Calculated properties

wurtzite ZnO [P63mc], S on O's site next to interstitial H by r2SCAN => binding energy (positive if they attract) (S_O(0) + H_i(+1) → S_O–H_i(+1)) 0.08 eV
LaScZn2Al2 [P-3m1] by r2SCAN => mean Bader charge (La) 1.34 e, mean Bader charge (Sc) 1.44 e, mean Bader charge (Zn) -1.50 e, mean Bader charge (Al) 0.11 e
RbK(OH)Br [P2$_{1}$/m, monoclinic] by r2SCAN+rVV10 => energy above hull 15 meV/atom, cohesive energy 3.35 eV/atom, density 3.08 g/cm³
zinc selenide (100) on InGaP$_{2}$(001) [zincblende (100)], lattice match 4 by r2SCAN+rVV10 with dielectric-dependent hybrid r2SCAN band edges (remark: not checked against measurements) => valence offset (film less substrate) -0.32 eV, conduction offset (film less substrate) 0.53 eV
Ba$_{3}$Mn$_{2}$TiO$_{9}$ [P6$_{3}$/mmc, hexagonal] by r2SCAN+U => electron mass (in the ab plane) 13 m_e, electron mass (along c) 12 m_e
DyNi4P2 [P42/mnm] by r2SCAN => plasma frequency 2.73 eV, rms Fermi velocity 2.26 ×10⁵ m/s, resistivity times mean free path 16.6 ×10⁻¹⁶ Ω m², lowest plasma frequency 2.52 eV, highest plasma frequency 3.10 eV, resistivity times mean free path along best axis 13.1 ×10⁻¹⁶ Ω m²
ZnBr$_{2}$ (zinc bromide) [I4$_{1}$/acd, tetragonal], Al on the Zn site, under the most favorable growth conditions for the defect by r2SCAN+rVV10 with HSE06 band edges => formation energy with Fermi level in mid gap 0.05 eV
YSc$_{2}$Zn(0 1 1) surface [Immm, orthorhombic], terminated by half a layer of Y over Sc by r2SCAN => tensile surface stress averaged over directions 1.1 N/m
ZrTaAl [P6$_{3}$/mmc, hexagonal] by mBEEF => density of states within about 0.2 eV of the Fermi level 0.397 states/eV per atom
non-crystalline Hf–Al–Zr–O (18.1 at.% Hf, 12.8 at.% Al, 4.6 at.% Zr and 64.5 at.% O) by r2SCAN+rVV10 (remark: a learned potential made the glass) => density 7.064 g/cm³, Young's modulus 156.579 GPa, mean coordination of the cations 5.840, mean bond length 2.026 Å, formation energy -3.547 eV/atom
LaLiSTe [R-3m] by PBEsol => lowest optical phonon at the zone centre (negative if imaginary) 51.48 cm⁻¹
Hf$_{5}$Cu$_{3}$ [P4/mmm, tetragonal] by r2SCAN => electrons per atom (filled shells, Hf 5d) 3.2, band centre from the Fermi level (filled shells, Hf 5d) -1.84 eV, electrons per atom (filled shells, Cu 3d) 9.6, band centre from the Fermi level (filled shells, Cu 3d) -3.44 eV
I41/amd Sn(101) on P-3m1 Pd3P2S8(0001) by r2SCAN+rVV10 => shortest distance across 3.24 Å, interface dipole -0.750 eV
In$_{4}$SiO$_{8}$ [C2/m, monoclinic], pressurized to 4 GPa by mBJ => electron effective mass 0.33 m_e
C12H6Li2O4 [P21/c], F on O's site, site 4e at 0.1 0.67 0.57 by r2SCAN+rVV10 with HSE06 band edges (remark: further charges may be stable) => transition level above valence band (+1/0) 1.80 eV, transition level below conduction band (+1/0) 1.46 eV
V$_{2}$WO$_{8}$ [Cmm2, orthorhombic], +1% equibiaxial strain in (001), other strain components zero by PBEsol => hole mass (harmonic mean over directions) 1.921 m_e, energy relative to the unstrained cell 3.308 meV/atom, mean in-plane stress, positive in tension 4.573 GPa